[rVV10+U] In1 O2 Ti4 Zn1 in P-6m2, #187: unit cell volume (Z = 1) = 115.4 Å³, volume per atom = 14.43 Å³